DFT results

formula & space group & theory & rigidity modulus [GPa] & Young's modulus of elasticity [GPa] & Poisson coefficient & mass density [g/cm3] & bulk modulus (K) [GPa] & universal anisotropy \\
\hline
MnNi2S4 & Imma, orthorhombic & r2SCAN & 43.6 & 111 & 0.28 & 4.48 & 82.6 & 0.07 \\